crystal & symmetry & case & theory & remark & result \\
\hline
Cs5CuO2Te & P4/mmm & - & GAM & doubtful & directionally averaged hole effective mass (harmonic mean) 2.498 m0 \\
In2LaCsI6 & R3, no. 146 & - & LDA & - & directionally averaged hole effective mass (harmonic mean) 0.548 m0; Hill shear modulus 1.71 GPa; E_VRH 4.91 GPa; elastic tensor component C11 16.17 GPa; elastic tensor component C12 14.34 GPa \\
VNbIn2O8 & I-4, no. 82 & - & LDA+U & - & directionally averaged hole effective mass (harmonic mean) 1.928 m0 \\
TiHfN2S & I4mm, no. 107 & - & GLLB-SC & - & directionally averaged hole effective mass (harmonic mean) 0.693 m0 \\
Li3Cs2I5 & C2/m, no. 12 & - & PBEsol & - & directionally averaged hole effective mass (harmonic mean) 0.876 m0; Hill shear modulus 6.07 GPa; E_VRH 15.61 GPa; Poisson's ratio νH in the Hill approximation 0.287; longitudinal wave speed cL in a polycrystal 2.224 km/s \\
PbZrCaSrO6 & R3, no. 146 & - & r2SCAN & doubtful & directionally averaged hole effective mass (harmonic mean) 1.974 m0; energy relative to the composition-weighted average of Ca2ZrPbO6 and Sr2ZrPbO6 in their R3 forms 10.80 meV per atom \\
K2Rb4OTe2 & I4/mmm, no. 139 & - & PBEsol & - & directionally averaged hole effective mass (harmonic mean) 0.597 m0; Hill shear modulus 8.79 GPa; E_VRH 21.61 GPa; highest Gamma-point phonon wavenumber of the calculated cell 315.1 cm-1; energy relative to the composition-weighted average of Rb6OTe2 and K6OTe2 in their Fm-3m forms 2.718 meV per atom; Poisson's ratio νH in the Hill approximation 0.229 \\
Sn4MgSe5 & I4/m, no. 87 & - & PBEsol & doubtful: the gap is so narrow that the bands may be inverted & directionally averaged hole effective mass (harmonic mean) 0.130 m0 \\
Cd4S2SeTe & I-42m & - & PBEsol & - & directionally averaged hole effective mass (harmonic mean) 0.182 m0; Hill shear modulus 15.67 GPa; E_VRH 42.78 GPa; elastic tensor component C11 65.61 GPa; elastic tensor component C12 47.07 GPa \\
Zn4GeSe5 & I4, no. 79 & - & PBEsol & - & directionally averaged hole effective mass (harmonic mean) 0.484 m0; Hill shear modulus 31.41 GPa; E_VRH 81.05 GPa; elastic tensor component C11 137.3 GPa; elastic tensor component C12 55.02 GPa \\
potassium cyanide & R3m, no. 160 & - & r2SCAN & - & directionally averaged hole effective mass (harmonic mean) 3.520 m0 \\
CdNaSb & P6_3/mmc, no. 194 & - & r2SCAN & - & directionally averaged hole effective mass (harmonic mean) 0.093 m0 \\
Rh2O3(II)-type diindium trioxide & - & +1.2% [001]/[010] shear strain & TPSS & doubtful & directionally averaged hole effective mass (harmonic mean) 1.963 m0 \\
GaInSc3N5 & Imm2, no. 44 & (001) in-plane biaxial strain of -3% & r2SCAN & - & directionally averaged hole effective mass (harmonic mean) 0.469 m0; strain energy per atom 31.44 meV per atom; average in-plane stress (tensile positive) -15.06 GPa \\
Mg2CaP2O8 & R-3, no. 148 & - & MGGAC & doubtful & directionally averaged hole effective mass (harmonic mean) 3.515 m0 \\
Cd3SSe2 & P3m1 & - & TPSS & - & directionally averaged hole effective mass (harmonic mean) 0.291 m0 \\
Be2Zn2STe3 & Pmm2 & - & GLLB-SC & - & directionally averaged hole effective mass (harmonic mean) 0.322 m0 \\
Mg5S3Te2 & I-4m2, no. 119 & - & PBEsol & - & directionally averaged hole effective mass (harmonic mean) 0.714 m0; Hill shear modulus 13.58 GPa; E_VRH 37.13 GPa; elastic tensor component C11 74.19 GPa; elastic tensor component C12 32.89 GPa \\
CaPbMo2O8 & I-4 & - & PBEsol & - & directionally averaged hole effective mass (harmonic mean) 1.848 m0 \\
Ge2CdBr6 & P-31m, no. 162 & - & r²SCAN+rVV10 & - & directionally averaged hole effective mass (harmonic mean) 1.283 m0 \\
magnesium orthogermanate & P-3m1, no. 164 & - & AM05 & - & directionally averaged hole effective mass (harmonic mean) 5.069 m0 \\
GaScBr6 & Fm-3m, no. 225 & - & PBEsol+SOC & - & directionally averaged hole effective mass (harmonic mean) 1.021 m0 \\
C4H12CuN2O4 & P21/c & at 0.5 GPa & r²SCAN+D3(BJ) & doubtful: two programs disagree under rVV10 & directionally averaged hole effective mass (harmonic mean) 4.884 m0 \\
In5NP4 & I-4 & - & MGGAC & - & directionally averaged hole effective mass (harmonic mean) 0.228 m0 \\